hexagonal Tl2Sr (P6_3/mmc, #194) by r2SCAN meta-GGA -> states at Fermi level with spin-orbit coupling 0.20 per eV per atom
tetragonal PtRhCrV (I-4m2, #119) by r2SCAN meta-GGA -> states at Fermi level with spin-orbit coupling 0.76 per eV per atom, cohesive energy with spin-orbit coupling 5.05 eV/atom
tetragonal Au3TiLa2Ge4 (P-4m2, #115) by r2SCAN meta-GGA -> states at Fermi level with spin-orbit coupling 0.42 per eV per atom
tetragonal InPt5Te (P4/mmm, #123) by r2SCAN meta-GGA -> states at Fermi level with spin-orbit coupling 0.48 per eV per atom
orthorhombic BiGaLa2 (Cmcm, #63) by r²SCAN+rVV10 -> states at Fermi level with spin-orbit coupling 0.44 per eV per atom
tetragonal PdTi2HfN (P4/mmm, #123) by r2SCAN meta-GGA -> states at Fermi level with spin-orbit coupling 0.46 per eV per atom
tetragonal Ir3Fe13 (P4/mmm, #123) by r2SCAN meta-GGA -> states at Fermi level with spin-orbit coupling 0.40 per eV per atom, cohesive energy with spin-orbit coupling 5.07 eV/atom
monoclinic ordered ScHf0.5Ti1.5N3 (C2/m, #12) by r2SCAN meta-GGA -> states at Fermi level with spin-orbit coupling 0.35 per eV per atom, cohesive energy with spin-orbit coupling 6.75 eV/atom